DFT results

Compound, Symmetry, Method, Result
AlNbO4, F-43m, r2SCAN, unit cell volume (24 atoms) 565.9 Å³; volume per atom 23.58 Å³
Rb6AsI3, No. 167, r²SCAN+rVV10, unit cell volume (hexagonal axes) 2834 Å³; number of formula units Z 6
YPtNi, No. 74, HSE12s+SOC, unit cell volume (12 atoms) 201.1 Å³
ZrSe2 (zirconium(IV) selenide), No. 164, PBE+D3(BJ), unit cell volume (3 atoms) 72.95 Å³; volume per atom 24.32 Å³
Gd2Cu2S5, No. 84, PET-OMat-S (machine-learned potential), unit cell volume 371.0 Å³; number of atoms in the cell 18; volume per atom 20.61 Å³
K5LiF6, No. 164, PBE, unit cell volume (Z = 1) 214.5 Å³
LiIO3, P63, PBEsol, unit cell volume 128.0 Å³; number of formula units Z 2
TiS2I2, No. 12, r²SCAN+rVV10, unit cell volume 577.2 Å³; number of formula units Z 4; volume per atom 28.86 Å³
RbMnTe2, I-4m2, LDA, unit cell volume 251.1 Å³; number of atoms in the cell 8
ZnB4N4, No. 187, r²SCAN+rVV10, unit cell volume 176.8 Å³; number of atoms in the cell 18
MgZnSSe, No. 156, PBE+D3(BJ)+U, unit cell volume 88.88 Å³; number of formula units Z 1; volume per atom 22.22 Å³
MoP (molybdenum monophosphide), No. 187, WC, unit cell volume (Z = 1) 28.46 Å³; volume per atom 14.23 Å³
MgMnCoPt, No. 216, PBEsol, unit cell volume 213.2 Å³; number of atoms in the cell 16; volume per atom 13.32 Å³
Ti (titanium), No. 225, MACE-MPA-0 (machine-learned potential), unit cell volume (4 atoms) 69.56 Å³
1T-hafnium(IV) selenide, -, PBE+D3(BJ), unit cell volume 72.63 Å³; number of formula units Z 1
LaInH6, No. 166, HSE06, "unit cell volume (hexagonal axes, 24 atoms) 261.5 Å³; volume per atom 10.90 Å³"
KAu4, Cmcm, r2SCAN, unit cell volume (20 atoms) 603.0 Å³
La2CrCu3P4, No. 115, PET-OMat-S (machine-learned potential), unit cell volume 171.6 Å³; number of formula units Z 1
MgCd4HgSeS5, No. 8, SevenNet-0 (machine-learned potential), unit cell volume (Z = 2) 636.1 Å³; volume per atom 26.50 Å³
Ti3B2O, No. 71, r²SCAN+D3(BJ)-ATM, unit cell volume (Z = 2) 127.8 Å³
Th2Cu, I4/mcm, r2SCAN, unit cell volume 305.6 Å³; number of formula units Z 4
Ta3NbC4, No. 221, PBEsol, unit cell volume 87.76 Å³; number of formula units Z 1; volume per atom 10.97 Å³
MgSe (magnesium selenide), No. 129, rev-vdW-DF2, unit cell volume 95.09 Å³; number of formula units Z 2
CeCoGe3, No. 42, HSE06, unit cell volume 348.3 Å³; number of atoms in the cell 20
Pb2Si4C5Ge, No. 6, PET-MAD-S 1.6 (machine-learned potential), unit cell volume (12 atoms) 172.6 Å³
PdNiGa2, P4/mmm, PET-OMat-S (machine-learned potential), unit cell volume (Z = 1) 55.01 Å³
CdZn4Te5, No. 8, PBEsol, unit cell volume 583.0 Å³; number of formula units Z 2
In2Au3As5, No. 160, HISS, unit cell volume (hexagonal axes) 761.6 Å³; number of formula units Z 3
VMoS5, No. 107, PBEsol, unit cell volume 413.5 Å³; number of formula units Z 2
Hf2Pd2Au, Cmcm, r2SCAN, unit cell volume 357.6 Å³; number of atoms in the cell 20; volume per atom 17.88 Å³
RbScS2, No. 166, r2SCAN, unit cell volume (hexagonal axes) 292.2 Å³; number of formula units Z 3
MnMo2Cl6, No. 131, r²SCAN+U, unit cell volume (18 atoms) 447.8 Å³